[DFT-PBEsol] CsMg2Cd2P3 (R-3m): formation energy = -0.45 eV/atom
[vdW-DF-cx] Co3Lu (R-3m): formation energy = -0.22 eV/atom
[DFT-r2SCAN] CuSrS2O6 (P2_1/m): formation energy = -1.69 eV/atom
[DFT-r2SCAN] Al5Pd6Hf (Immm): formation energy = -0.83 eV/atom
[DFT-HSE06] Cu3SrSi2 (P6/mmm) (remark: doubtful: it includes the strain energy of another functional's geometry): formation energy = -0.10 eV/atom
[DFT-r2SCAN] Tm2O2CN2 (P-3m1): formation energy = -2.48 eV/atom
[MACE-MPA-0 (machine-learned potential)] TaW2N3 (P63mc): formation energy = -0.37 eV/atom
[r²SCAN+rVV10] Tl3BSe2S (P21/m): formation energy = -0.42 eV/atom
[DFT-r2SCAN] PdMnMg (P4/nmm): formation energy = -0.42 eV/atom
[DFT-PBEsol] ordered Hf1.5ZrTi0.5C2N (Pmma): formation energy = -1.28 eV/atom
[r²SCAN+SOC] Ta2Ru (I4/mmm) (remark: doubtful: it includes the strain energy of another functional's geometry): formation energy = -0.33 eV/atom
[DFT-PBEsol] YAl2Ga2 (I4/mmm): formation energy = -0.28 eV/atom
[rev-vdW-DF2] TaPtSe4 (C2/m): formation energy = -0.46 eV/atom
[DFT-r2SCAN] BiMg7 (P-6m2): formation energy = -0.03 eV/atom
[DFT-HSE06] Al4La2O9 (Pbam): formation energy = -3.24 eV/atom
[DFT-r2SCAN] Au4Ca3Sb2 (C2/m): formation energy = -0.85 eV/atom